{"compound": "cubic Li3NbS4", "space_group": "Pm-3m", "method": "r2SCAN+rVV10", "total spin moment [μB per formula unit]": 0.00}
{"compound": "rhombohedral Ga2Ti4N3", "space_group": "R-3m", "method": "r²SCAN", "total spin moment [μB per formula unit]": 0.00}
{"compound": "triclinic Mn3S16", "space_group": "P1", "method": "GGA-PBE", "total spin moment [μB per formula unit]": 0.00}
{"compound": "tetragonal ErPdAs2", "space_group": "P4/nmm", "method": "GGA-PBEsol", "remark": "not the ground state", "total spin moment [μB per formula unit]": 2.52}
{"compound": "rhombohedral Ti2Cu3Ga", "space_group": "R-3m", "method": "GGA-PBEsol", "remark": "another spin order may be lower", "total spin moment [μB per formula unit]": 2.68}
{"compound": "Ga6W7(PO4)6Te14", "space_group": "P3", "method": "HSE06+D3", "total spin moment [μB per formula unit]": 0.00}
{"compound": "12R-Rb2LiFeF6", "method": "r2SCAN+U", "remark": "the magnetic order is undecided", "total spin moment [μB per formula unit]": 0.00}
{"compound": "MgCdSn2P4", "space_group": "I-4", "method": "r²SCAN", "total spin moment [μB per formula unit]": 0.00}
{"compound": "monoclinic ScGaSiO5", "space_group": "C2/m", "method": "r²SCAN", "total spin moment [μB per formula unit]": 0.00}
{"compound": "rhombohedral BaNi2Fe8O13(TeO3)2", "space_group": "R3", "method": "r2SCAN+U+rVV10", "total spin moment [μB per formula unit]": 0.00}
{"compound": "trigonal YbGaGeH", "space_group": "P3m1", "method": "r²SCAN", "total spin moment [μB per formula unit]": 0.00}
{"compound": "tetragonal K2Zn2As2Br", "space_group": "I4/mmm", "method": "r²SCAN", "total spin moment [μB per formula unit]": 0.00}
{"compound": "hexagonal NH4Ti(C2O4)2·2H2O", "space_group": "P6422", "method": "r2SCAN+U+rVV10", "total spin moment [μB per formula unit]": 0.00}
{"compound": "orthorhombic Li5IrZn2", "space_group": "Pbam", "method": "r²SCAN", "total spin moment [μB per formula unit]": 0.00}
{"compound": "tetragonal Sr5Ge3", "space_group": "I4/mcm", "method": "r²SCAN", "total spin moment [μB per formula unit]": 0.00}
{"compound": "monoclinic Rb2AcNp2O7", "space_group": "P21", "method": "r2SCAN+U", "total spin moment [μB per formula unit]": 0.00}